With r2SCAN+rVV10, we obtain for C7H4Ag2O6S (C2/c) an average electron effective mass of 3.90 m0.
With r2SCAN, we obtain for Bi substituting for Cd in BeCdGe2As4 (I-4) (1 in 5) a ΔE_sub of 2.4 eV.